First-principles data

compound  symmetry  functional  result  observed
C14 ZrAl2  -  PET-MAD corrected by r2SCAN, by thermodynamic integration  melting temperature 2069 K; heat of fusion by a potential corrected by DFT 108.0 kJ/mol; relative volume change upon melting from a DFT-corrected interatomic potential 9.9 %  melting point = 1645 °C (congruent)
PbGeSeTe  R3m  PET-OMAD-S (machine-learned potential)  lowest Γ-point phonon frequency excluding acoustic modes (imaginary reported as negative) 47.31 cm^-1; average linear CTE at 300 K 23.71 ×10⁻⁶ K⁻¹; mode-averaged Grüneisen parameter at T = 300 K 1.932; CP(T = 300 K) 102.20 J/(mol K); entropy S at T = 298.15 K 195.84 J/(mol K)  -